Computed values

Calculations on a solid solution of mercury in platinum at a temperature of 500 K with r2SCAN meta-GGA yield a most negative segregation energy of -0.680 eV and a ΔV per solute atom of 4.074 Å3. Calculations on PdSb$_3$ in #204 with r2SCAN+rVV10 yield a mean Bader effective charge Q$_B$ of Pd of -0.51 e and a mean Bader effective charge Q$_B$ of Sb of 0.17 e.